Computed values

Compound  Symmetry  Method  non-SOC r2SCAN band gap [eV]
C30H28N2O14Zn3  P-1  r²SCAN  2.66